* tetragonal C$_{10}$H$_6$CaN$_4$O$_4$ (space group I4$_1$/amd, tetragonal): r²SCAN+rVV10 average vibrational frequency of the calcium atoms 220 cm^-1, average vibrational frequency of the carbon atoms 889 cm^-1, average vibrational frequency of the oxygen atoms 490 cm^-1, average vibrational frequency of the nitrogen atoms 715 cm^-1, average vibrational frequency of the hydrogen atoms 1662 cm^-1